First-principles data

- In4SiS3 (Fmmm, No. 69): r2SCAN+D4 unit cell volume (32 atoms) 689.4 Å³
- Ge2Si (I-4m2): Tersoff (force field) conventional cell volume 260.5 Å³, number of formula units Z 4
- L12 FeCu3 (Pm-3m): WC (remark: not the ground state) volume of the conventional unit cell (4 atoms) 45.89 Å³
- ZrSnS4 (P2/m): PBE+D3(BJ) unit cell volume 132.9 Å³, number of formula units Z 1
- Ca3MgH2 (Cmcm, No. 63): r2SCAN meta-GGA volume of the conventional unit cell (24 atoms) 585.4 Å³
- Li3MnO2F2 (Cc, No. 9): r2SCAN+U volume of the unit cell (64 atoms) 551.0 Å³
- Lu2PtCoC2 (Pmmm, No. 47): DFT (PBE) unit cell volume 91.82 Å³, number of atoms in the cell 6, volume per atom 15.30 Å³
- BiZn(OH)Te2·5H2O (Cm): optB86b-vdW cell volume 571.2 Å³, number of formula units Z 2
- LaRh2As2 (I4/mmm, No. 139): r2SCAN meta-GGA conventional cell volume (10 atoms) 190.9 Å³, volume per atom 19.09 Å³
- Ge5Si6C5 (Cm, No. 8): DFT-LDA unit cell volume 450.4 Å³, number of formula units Z 2
- AgMnS2 (I-42d, No. 122): r2SCAN meta-GGA conventional cell volume 345.4 Å³, number of formula units Z 4
- InGaTe2 (P6_3mc, No. 186): PET-OMAD-S+D3(BJ) (machine-learned potential) unit cell volume 242.3 Å³, number of atoms in the cell 8